r2SCAN gives tetragonal Sr₂Pd₃AuAs₄ (P4̄m2, No. 115) a C11 of 131 GPa, a C12 of 58.8 GPa, a C13 of 79.3 GPa, a C33 of 142 GPa, a C44 of 36.8 GPa and a C66 of 20.4 GPa. r2SCAN+rVV10 predicts that Bi(NO3)3 (P21/c) has a C44 of 5.5 GPa, a C55 of 8.7 GPa, a C66 of 9.8 GPa, a C15 of -2.5 GPa, a C25 of -3.6 GPa and a C35 of -1.0 GPa. r2SCAN predicts that rhombohedral ScAl₃Ge₃ (R3̄, No. 148) has a C15 of -7.6 GPa. r2SCAN+rVV10 predicts that monoclinic K₂LaAcTe₄ (P2/m, No. 10) has a C46 of 8.0 GPa. r2SCAN predicts that Zr6IrGa2 (P-62m) has a C11 of 187 GPa, a C12 of 80.2 GPa, a C13 of 84.7 GPa, a C33 of 171 GPa and a C44 of 59.8 GPa. r2SCAN+U gives monoclinic CaLaCuFeO₆ (Pc, No. 7) a C46 of 0.8 GPa. r2SCAN gives NaAlH3BP2O10 (C2/c) a C46 of -7.1 GPa. r2SCAN predicts that hexagonal Y₂RhAl₃ (P6₃/mmc, No. 194) has a C11 of 176 GPa, a C12 of 55.8 GPa, a C13 of 64.1 GPa, a C33 of 203 GPa and a C44 of 72.3 GPa. r2SCAN predicts that WCo5Ga4 (P4/mmm) has a C11 of 278 GPa, a C12 of 105 GPa, a C13 of 155 GPa, a C33 of 245 GPa, a C44 of 135 GPa and a C66 of 119 GPa. r2SCAN+rVV10 predicts that C9H14AgN3O5 (P-1) has a C24 of -3.7 GPa, a C25 of -1.9 GPa, a C26 of 1.4 GPa, a C34 of 1.0 GPa, a C35 of -3.5 GPa and a C36 of 0.4 GPa. r2SCAN gives monoclinic Sr₂Ga₂Si (C2/m, No. 12) a C46 of -3.6 GPa. r2SCAN gives Gd5Y11O24 (P1) a C45 of 9.0 GPa, a C46 of 0.0 GPa and a C56 of -0.2 GPa. r2SCAN+rVV10 gives monoclinic Nb₂PdSe₄S₂ (C2/m, No. 12) a C11 of 43.1 GPa, a C12 of 11.6 GPa, a C13 of 22.4 GPa, a C22 of 161 GPa, a C23 of 26.8 GPa and a C33 of 149 GPa. r2SCAN predicts that rhombohedral Ti₃Nb₃Ge₂ (R32, No. 155) has a C11 of 228 GPa, a C12 of 109 GPa, a C13 of 129 GPa, a C33 of 207 GPa, a C44 of 72.8 GPa and a C14 of 13.3 GPa. r2SCAN+rVV10 gives monoclinic RhTi₂Se₆ (C2/m, No. 12) a C44 of 23.0 GPa, a C55 of 28.3 GPa, a C66 of 17.8 GPa, a C15 of 9.9 GPa, a C25 of 4.5 GPa and a C35 of 23.7 GPa. r2SCAN gives orthorhombic ZrSi₂ (Fddd, No. 70) a C44 of 70.7 GPa, a C55 of 99.9 GPa and a C66 of 87.4 GPa.